Computed values

[DFT-r2SCAN] Nb2Pd8Pt (C2/m, no. 12): energy above hull (E_hull) = 16 meV/atom, atomization energy per atom = 5.07 eV atom⁻¹, Fermi-level density of states = 0.64 per eV per atom, bare linear specific-heat coefficient γb = 16.5 mJ/(mol K²), density = 12.19 g/cm3, formation energy per atom including spin-orbit coupling = -0.397 eV atom⁻¹
[DFT-r2SCAN] Ca3Pd2Sb2 (Pbcm): energy above hull (E_hull) = 6 meV/atom, atomization energy per atom = 3.83 eV atom⁻¹, Fermi-level density of states = 0.19 per eV per atom, bare linear specific-heat coefficient γb = 3.15 mJ/(mol K²), density = 5.62 g/cm3, formation energy per atom including spin-orbit coupling = -1.034 eV atom⁻¹
[DFT-r2SCAN] CaCuGe2O6 (P21/c, no. 14): vibrational entropy at 50 K = 10 J/(mol K), vibrational entropy at 100 K = 45 J/(mol K), vibrational entropy at 200 K = 122 J/(mol K), vibrational entropy at 298 K = 189 J/(mol K), vibrational entropy at 600 K = 336 J/(mol K), vibrational entropy at 1000 K = 457 J/(mol K)
[DFT-r2SCAN] CuRh3O6 (Cmmm, no. 65): energy above hull (E_hull) = 69 meV/atom, atomization energy per atom = 4.55 eV atom⁻¹, Fermi-level density of states = 0.43 per eV per atom, bare linear specific-heat coefficient γb = 10.2 mJ/(mol K²), density = 7.16 g/cm3
[DFT-r2SCAN] AcAlIO6 (P312, no. 149): energy above hull (E_hull) = 76 meV/atom, atomization energy per atom = 4.92 eV atom⁻¹, Fermi-level density of states = 0.09 per eV per atom, bare linear specific-heat coefficient γb = 1.80 mJ/(mol K²), density = 6.28 g/cm3, formation energy per atom including spin-orbit coupling = -2.079 eV atom⁻¹
[r²SCAN+rVV10] AgAuSb4 (P2/m, no. 10): energy above hull (E_hull) = 87 meV/atom, atomization energy per atom = 2.97 eV atom⁻¹, Fermi-level density of states = 0.42 per eV per atom, bare linear specific-heat coefficient γb = 5.88 mJ/(mol K²), density = 8.85 g/cm3, formation energy per atom including spin-orbit coupling = 0.056 eV atom⁻¹
[PBEsol+DMFT] ScRuPtSn (I-4m2, no. 119): Sommerfeld parameter γ = 2.664 mJ/(mol K²)
[DFT-r2SCAN] Hf2RuPdSb2 (I-42d): constant-volume heat capacity at 50 K = 46.2 J/(mol K), constant-volume heat capacity at 100 K = 102.6 J/(mol K), constant-volume heat capacity at 200 K = 135.0 J/(mol K), constant-volume heat capacity at 298 K = 142.8 J/(mol K), constant-volume heat capacity at 600 K = 148.2 J/(mol K), constant-volume heat capacity at 1000 K = 148.8 J/(mol K)